Task: estimate the DFT (r2SCAN) result for bismuth chromite (R3c, No. 161).
Answer: lowest optical phonon frequency at Γ (imaginary shown as negative) 77.93 1/cm

Task: estimate the DFT (r2SCAN) result for IrCo3CuAl3 (P4mm, No. 99).
Answer: E_form -0.34 eV atom⁻¹

Q: What does DFT (r2SCAN) give for YbRhO3 (Cmcm)?
A: The NN Rh–O separation is 2.00 angstrom and the NN Yb–O separation is 2.20 angstrom.

Q: What does r²SCAN+rVV10 with HSE06 band edges give for F-43m ZnS(100) on R-3 La4Ti3O12(10-14)?
A: The valence band lineup (ZnS measured from La4Ti3O12) is 1.50 eV and the conduction band lineup (ZnS measured from La4Ti3O12) is 0.41 eV.